Calculated properties

NiMnF₄ [No. 14] by r2SCAN+U => magnetic moment 3.0 μB per formula unit
CuInF4 [Cmmm] by MS2 => magnetic moment 0.21 μB per formula unit
FeCoB₂ [No. 26] by PBEsol (remark: other calculations of this phase find no net moment) => magnetic moment 1.03 μB per formula unit
Mg₂GdPt₉ [No. 166] by OFR2 (remark: another spin order may be lower) => magnetic moment 6.95 μB per formula unit